Computed values

## Hf2CN4 [P-3m1]
HSE06 under pressure (with r²SCAN's cells and pressures) results
least direct HSE06 gap's slope with the logarithm of the volume: -2.94 eV